DFT results

## IrRhAl₂ [Cmme, No. 67]
BEEF-vdW results
unit cell volume (Z = 4): 228.4 Å³

## VCu₅ [Cmmm, No. 65]
MACE-MPA-0 (machine-learned potential) results
unit cell volume: 150.2 Å³
number of atoms in the cell: 12

## Zn2GaAl2 [I4/mmm]
vdW-DF-cx results
unit cell volume: 158.7 Å³
number of atoms in the cell: 10

## Cs₂LiAlAs₂ [P-4m2, No. 115]
r2SCAN+rVV10 results
unit cell volume: 166.2 Å³
number of formula units Z: 1